Computed values

bcc vanadium was studied in r²SCAN, where its conventional cell volume (2 atoms) equals 26.63 Å³.

Cd3SbBr3 [Pm-3m] was studied in WC, where its conventional cell volume equals 192.0 Å³ and its number of atoms in the cell equals 7.